First-principles data

According to DD-RSH-CAM, interstitial Ni in YAl3N4 (space group Cm) (remark: further charges may be stable) has a (+/2+) charge transition level above the VBM of 2.35 eV, a (+/2+) charge transition level below the CBM of 1.95 eV, a (0/+) charge transition level above the VBM of 3.55 eV and a (0/+) charge transition level below the CBM of 0.75 eV.
At the r²SCAN+rVV10 level, a BaTe2(1 1 2) slab (space group I4/mcm) (half a layer of Ba2Te2 termination above Te) shows a directionally averaged tensile surface stress of 0.8 N/m.
According to HSE12+SOC, IrCoGeSi3 (space group R3m) has a calculated bandgap energy of 0.0 eV.
According to PET-OMat-S (machine-learned potential), delafossite CuAlO2 (space group R-3m) (+1% uniaxial strain along [0001]) has a strain-induced change in total energy of 1.560 meV atom⁻¹ and a σ (uniaxial, tension positive) of 4.852 GPa.
According to r2SCAN, Ca2Ni7 (space group R-3m) has a Ca 3d partial density of states at the Fermi level per eV per Ca atom of 0.14 and a Ni 3d partial density of states at the Fermi level per eV per Ni atom of 0.74.
According to r²SCAN+rVV10, Rh(111) deposited on BaO-terminated cubic perovskite-structured BaSnO3(001) (remark: this method failed a lab check: a work of adhesion's change between two substrates) has a W_sep of 0.89 J m-2, an adhesion energy Wad (capped at twice the metal's surface energy) of 0.89 J m-2 and a wetting angle θ of 132 deg.
At the r2SCAN level, Sc2ZnIn (space group P4/mmm) shows a width of the hyperbolic region of 0.00 eV and a mean imaginary dielectric constant ε₂ due to interband transitions at wavelengths of 800 to 2500 nm of 19.
According to r2SCAN, Mg6PtAu2 (space group P-62m) has an unscreened Drude plasma energy of 6.39 eV, a minimum unscreened ħω_p over polarizations of 5.64 eV, a ħω of the lowest plasmon of 9.21 eV, a −ε′/ε″ (633 nm) of 1.1, a solar absorptance at zero transmittance of 22 % and a visible transmittance T_vis at a film thickness of 10 nm of 26 %.
According to HSE06, AlLaCaO4 (space group Pnma) has a total magnetic moment per atom of 0.0 μ_B/atom.
According to r2SCAN, SnPdPu (space group P63/mmc) has a total magnetic moment per atom of 0.0 μ_B/atom.
According to PBE0, the Ba_Hf–La_Hf center in monoclinic HfO2 (space group P21/c) (remark: the host may rearrange around Ba_Hf–La_Hf(0); the host may rearrange around Ba_Hf(0)) has a binding energy (Ba_Hf^{×} + La_Hf^{×} -> (Ba_Hf–La_Hf)^{×}, energy cost of separating the pair) of 0.38 eV.
According to r²SCAN with HSE06 band edges, Mg on Sr's site in SrMg3SiN4 (space group I41/a) has a number of unpaired electrons in the 0 charge state of 0.00 and a number of unpaired electrons in the -1 charge state of 1.
At the r²SCAN+rVV10 level, ZnPb2O2Br2 (space group C2/m) shows an in-plane me* of 0.33 m_0, a conduction-band density-of-states effective mass of 0.78 m_0, a NC (300 K) of 1.7e+19 cm⁻³, a ΔE to next CB of 0.59 eV, a mh* of 0.93 m_0 and an in-plane hole effective mass of 0.82 m_0.
At the r2SCAN level, Zr3CoNiAuAl3 (space group P-6) shows a Zr 4d partial density of states at the Fermi level per eV per Zr atom of 0.46, a Co 3d partial density of states at the Fermi level per eV per Co atom of 0.48, a Ni 3d partial density of states at the Fermi level per eV per Ni atom of 0.22, an Au 5d partial density of states at the Fermi level per eV per Au atom of 0.073 and an Al 3p partial density of states at the Fermi level per eV per Al atom of 0.14.
At the r2SCAN level, IrRb4O5 (space group I4) shows a SOC-corrected cohesive energy of 3.66 eV atom⁻¹.
At the r2SCAN level, Y3Si5 on ZnO(0001) shows an interfacial energy σ of -3.86 J m-2.